DFT results

| Compound | Space group | Method | Formation energy per atom [eV/atom] |
|---|---|---|---|
| TaSmCa$_2$O$_6$ | P2$_1$ | DFT-r2SCAN | -3.5 |
| Ti$_4$Sc$_{10}$N$_{15}$ | C2/m | DFT-r2SCAN | -2.0 |
| ZnSnMg$_4$O$_6$ | P$\bar{3}$m1 | DFT-r2SCAN | -2.3 |
| VAgAl | P4/nmm | DFT-r2SCAN | -0.2 |